DFT results

According to r2SCAN, La3ZnGa3 [C2/m] has a ΔHf of -0.65 eV/atom.
At the r2SCAN level, B0.43Al0.29Si0.28O1.64 glass (remark: a learned potential made the glass) shows an εs of 4.60.
According to r2SCAN, SmPtGe2 [Immm] has a real part of the relative permittivity at 633 nm of 5.2 and an Im(ε) at 633 nm of 19.
At the r2SCAN level, tetragonal Li4RhH4 [I4/m, no. 87] shows an interband ε2 at 3 eV of 2.2 and an interband ε2 at 5 eV of 2.6.
According to HSE06 with spin–orbit coupling, CB electrons in tetragonal K3PtH5 [P4/mbm, no. 127] has a maximum power factor divided by relaxation time at room temperature of 18 ×10¹⁰ W/(m K² s), a maximum power factor divided by relaxation time at 600 K of 31 ×10¹⁰ W/(m K² s) and a maximum power factor divided by relaxation time at 900 K of 36 ×10¹⁰ W/(m K² s).
According to r2SCAN+rVV10, the (100) facet of triclinic AgBi2F12 [P-1, no. 2] (F termination above 2 F) has a calculated band gap at the surface of 1.07 eV.
At the r2SCAN level, triclinic NH4ZnBP2O8 [P-1, no. 2] shows a G of 21.4 GPa, a Young's modulus E of 55.4 GPa, a Poisson's ratio of 0.30, a ρ of 2.68 g/cc, a bulk modulus B of 44.1 GPa and a universal anisotropy index (5G_V/GR + KV/KR − 6) of 2.3. As measured, NH4ZnBP2O8 (P-1) has a density of 2.687 g/cm³ (triclinic, X-ray density).
According to HSE06, a (11-20) slab of Ga4AlN2P3 (about 7 Å thick (on the ordered crystal's own axes), with Sb for the outermost P) has a calculated lowest direct band-gap energy E_dir of 1.922 eV.